Compound  Symmetry  Functional  Result
Na2CdZrO4  P2/c  DFT-HSE06  heat of formation -2.23 eV atom⁻¹
SnCa3Se4  P4/mmm, No. 123  DFT-HSE06  calculated bandgap 0.65 eV